DFT results

LiCsSiP2 [C2/m, #12] by r2SCAN+rVV10 => formation energy relative to the convex hull 52 meV per atom, E_coh per atom 3.44 eV per atom, density ρ 3.15 g cm⁻³
EuSnF7 (europium tin fluoride) [P21, #4] by r2SCAN and HSE06 (remark: signs depend on the cell's orientation) => piezoelectric coefficient e14 -0.03 C/m2, piezoelectric coefficient e16 0.15 C/m2, piezoelectric coefficient e21 0.30 C/m2, piezoelectric coefficient e22 0.30 C/m2, piezoelectric coefficient e23 0.10 C/m2, piezoelectric coefficient e25 -0.01 C/m2
TaRu3Si2 (tantalum ruthenium silicide) [P4/mmm, #123] by r2SCAN => shear elastic modulus 100 GPa, elastic modulus (E) 269 GPa, Poisson's ratio σ 0.34, density ρ 11.1 g cm⁻³, incompressibility K 277 GPa, elastic anisotropy (universal index) 0.22
Zr5Ir intermetallic [C2/m, #12] by r2SCAN => N(EF) 1.13 per eV per atom